Calculated properties

oP10-B4Fe, dilute substitutional yttrium on the iron site (Y_Fe) / r²SCAN (remark: with a chemical potential of -0.53 eV for the replaced atom) / ΔH_sol (elemental solute reference): 5.91 eV
Sr3Pt8Sn (R3m), 119Sn Mössbauer spectrum / r²SCAN / Sn isomer shift relative to CaSnO3 or SnO2: 2.69 mm/s / Sn quadrupole splitting: 0.49 mm/s / electric field gradient Vzz at Sn: -5.93 ×10²¹ V/m² / η of the EFG at Sn: 0.00
NiRh (No. 141), neutral missing nickel atom (v_Ni), 36-atom host supercell, Rh-rich regime / GGA-PBEsol / E_f: 1.62 eV
L10 FeNi, absolute temperature 600 K / r²SCAN (remark: metallic, and in good metals electrons carry most of the heat; by PBEsol, their part is 270 W/(m K) at 300 K; the lattice part leaves out scattering by electrons, so may be too high) / lattice thermal conductivity κL: 18 W m⁻¹ K⁻¹ / lattice contribution to thermal conductivity in the isotopically pure limit: 19 W m⁻¹ K⁻¹ / lattice thermal conductivity of a polycrystal with 100 nm grains: 16 W m⁻¹ K⁻¹ / lattice thermal diffusivity: 5.0 mm²/s / isochoric heat capacity Cv: 3.63 MJ/(m³ K) / heat-capacity-weighted anharmonic linewidth-to-frequency ratio in percent: 1.3
Fe2O4Sr (No. 36), (110) surface plane / r²SCAN (remark: perhaps lowered by a distortion) / γ_surf: 1.13 J m⁻²
apatite-type As3FO12Sr5, (0001) surface plane, outermost layer a half-occupied layer of Sr, subsurface 3 O / r²SCAN / outward displacement of the outermost Sr atoms relative to the slab centre: -0.27 angstrom
CoPt3Te8 (No. 12) / r2SCAN+rVV10 / D(EF) with spin-orbit interaction: 0.20 per eV per atom
O6Pm2U (No. 71) / r²SCAN / number of electrons in occupied 5d states per Pm atom: 1.2 / Pm 5d-band center vs. VBM (occupied states): -2.68 eV / number of electrons in occupied 6d states per U atom: 1.5 / U 6d-band center vs. VBM (occupied states): -3.50 eV / number of electrons in occupied 5f states per U atom: 2.4 / U 5f-band center vs. VBM (occupied states): -1.80 eV
Fe4Zn (No. 69) / r²SCAN / net magnetization: 2.03 T / electron spin polarisation at εF: -42 %
Ag2AuPd (No. 139) / r²SCAN / R(450 nm): 49 % / R(550 nm): 54 % / R(633 nm): 61 % / R(650 nm): 63 %
C24H24N2O2 (No. 2) / r2SCAN+rVV10 shifted to the HSE06 gap / computed offset of the absorption onset above the band gap: 0.35 eV / direct absorption onset at α = 10 μm⁻¹: 2.90 eV / ideal solar cell efficiency for a 0.5 μm thick absorber with direct absorption only: 11.4 %
CuTa2O6 (C2/m) / r²SCAN / electron effective mass for density of states calculations: 5.7 m_e / Nc at 300 K: 3.4e+20 per cm³ / splitting between the lowest CB and the next like-spin CB: 2.70 eV / mh: 13 m_e / hole DOS effective mass: 14 m_e / hole effective density of states (Nv) at 300 K: 1.3e+21 per cm³
Cu3NiO5 (No. 2) / r2SCAN+U / maximum local moment m_max: 1.57 μB / net magnetization: 0.00 T / energy of the lowest non-ferromagnetic order relative to the ferromagnetic state: -51 meV per magnetic atom
Br6InRbV (No. 163) / r2SCAN+U+rVV10 / magnetic moment per atom: 0.00 μB/atom
CsK2Au3 (P4/mmm) / PET-OMat-S (machine-learned potential) / frequency of the lowest Γ-point optical mode (negative values denote imaginary frequencies): 26.56 cm-1
AsCaMnPRh (No. 44) / r²SCAN / mass per unit volume: 6.128 g/cm^3 / average nearest-neighbor distance: 2.464 angstrom / mean interatomic distance between phosphorus and its 5 nearest neighbouring atoms: 2.365 angstrom / mean interatomic distance between arsenic and its 5 nearest neighbouring atoms: 2.466 angstrom
Ca3LaO6Rh (No. 167) / r2SCAN + SOC / spin splitting of the valence band: 0.00 meV / VB spin-splitting coefficient α: 0.00 eV Å / conduction-electron spin splitting: 0.00 meV / conduction-band spin-splitting coefficient α: 0.00 eV Å
TlNpCl6 (P-31c) / r2SCAN+rVV10 / formation energy relative to the convex hull: 57 meV per atom / cohesion energy: 3.60 eV per atom / mass per unit volume: 4.40 g/cm^3 / SOC-corrected formation energy: -1.676 eV per atom
Co2IrTi6 (No. 71) / r²SCAN / closest Ti–Co contact distance: 2.31 angstrom / closest Ti–Ir contact distance: 2.56 angstrom
CaSb4 (No. 14) / HSEsol / computed band gap: 0.86 eV
BaFN2 (No. 59) / r²SCAN / average partial charge on barium by Bader partitioning: 1.65 e / average partial charge on nitrogen by Bader partitioning: -0.40 e / average partial charge on fluorine by Bader partitioning: -0.85 e
AlPtSc (No. 63) / BEEF-vdW / formation energy from the elements: -1.04 eV per atom
B2O6PdSn (No. 2) / r²SCAN / closest B–O contact distance: 1.34 angstrom / closest Sn–O contact distance: 1.98 angstrom / closest Pd–O contact distance: 2.05 angstrom
A15 V3Si (Pm-3n) / r2SCAN + SOC / local orbital moment on V for spin quantisation along the a axis: -0.004 μB
tetragonal CdCu2GeSe4, hydrogen at an interstitial site (H_i) / r2SCAN, against HSE06's band edges / H⁺ interstitial formation energy at the valence band edge: 1.10 eV
Nb2O5 (No. 55) / LDA / computed band gap: 2.57 eV; vs measured: Nb2O5 (phase not stated): band gap = 3.48 eV
NSc2 (No. 166) / r²SCAN / R(450 nm): 26 % / R(550 nm): 41 % / R(633 nm): 48 % / R(650 nm): 49 %
Ru2ScV (No. 123) / r²SCAN / (ρλ)_max (worst transport axis): 14.4 ×10⁻¹⁶ Ω m²
Ga3Ge2Sr3 (No. 63) / r²SCAN / elastic stiffness constant C11: 97.6 GPa / elastic stiffness constant C12: 23.4 GPa / elastic stiffness constant C13: 28.3 GPa / elastic stiffness constant C22: 80.7 GPa / elastic stiffness constant C23: 25.2 GPa / elastic stiffness constant C33: 72.0 GPa
Ni2Si2Y3 (No. 71) / r²SCAN / magnetic moment per atom: 0.00 μB/atom
TlCeCr2O8 (C2/m) / r2SCAN+U / conduction-band effective mass: 2.70 m_e
cubic GaP (110) deposited on orthorhombic Ca2SnO4 (101) / r2SCAN+rVV10 / work of interfacial separation: 1.01 J m⁻² / shortest interatomic distance across the interface: 1.89 angstrom / interface dipole potential: 1.62 eV